DFT results

With r²SCAN with HSE06's shift, we obtain for amorphous Sn70In30 oxide (remark: a learned potential made the glass) an index of refraction (n) for 633 nm light of 2.097. With r²SCAN with HSE06's shift, we obtain for a-Si64C36 (at.%, density 2.618 g/cm³) (remark: a learned potential made the glass; this method failed a lab check: refractive index) an index of refraction (n) for 633 nm light of 3.480.